Simulation summary

Compound  Space group  Theory  Result
LiCrTe₂  P3̄m1  r2SCAN+rVV10, averaged at 300 K  avg. m_h* 0.56 m₀
LiYI₄  P2/m  r2SCAN+rVV10, averaged at 300 K  avg. m_h* 1.34 m₀
CaMgGe₂N₄  I4̄  r2SCAN, averaged at 300 K  avg. m_h* 1.49 m₀
Cs₂TlSbCl₆  Fm3̄m  a calculation of effective masses (r2SCAN on HSE06's structure, without spin-orbit coupling)  avg. m_h* 0.22 m₀; electron density-of-states effective mass 1.173 m₀; minimum directional electron effective mass 0.383 m₀; effective electron mass m_n* in the direction of largest mass 0.383 m₀; energy separation to the next conduction band at the CBM 0.00 eV; m*_DOS,h 0.209 m₀